First-principles data

* Pd3AgO6 (space group Cmmm): r2SCAN average volume of silver atoms by Bader partitioning 14.3 Å3, average volume of palladium atoms by Bader partitioning 12.6 Å3, average volume of oxygen atoms by Bader partitioning 10.4 Å3
* LaPdAgZn (space group R3m): r2SCAN L* 78, a* value 6, color parameter b* 10, chroma C* 11
* hafnium oxide sulfate (HfO(SO4)) (space group Pnma): r2SCAN hole effective mass along [010] 0.61 m_e
* SrGe7P12 (space group R-3): r2SCAN 1D u_rms(Sr) at 0 K 0.082 Å, 1D u_rms(Ge) at 0 K 0.041 Å, 1D u_rms(P) at 0 K 0.050 Å